{"formula": "HfPdNiGa", "sg": "F-43m", "xc": "GGA-PBEsol", "lowest zone-centre optic mode frequency (negative when imaginary) [1/cm]": 95.31, "directionally averaged linear coefficient of thermal expansion (CTE) at 300 K [ppm/°C]": 13.91, "heat-capacity-weighted average of the mode Grüneisen parameters at 300 K": 2.655, "Cp (300 K) [J/(mol K)]": 101.44, "S at 298.15 K [J/(mol K)]": 166.56}